Calculated properties

Calculations on Tl4MnSc3Se8 (R-3m) with r²SCAN+rVV10 yield a D(EF) with spin-orbit interaction of 0.19 per eV per atom.
Calculations on Mn2Pt3Cu (Pmmm) with r²SCAN yield a D(EF) with spin-orbit interaction of 0.36 per eV per atom and a cohesion energy calculated with SO coupling of 4.86 eV/atom.